BaPd$_2$InSb (No. 129) / DFT-r2SCAN / interband ε$_2$ at 0.5 eV 58 / interband ε$_2$ at 0.75 eV 39 / interband ε$_2$ at 1 eV 27 / interband ε$_2$ at 1.25 eV 20 / interband ε$_2$ at 1.5 eV 13 / interband ε$_2$ at 2 eV 7.4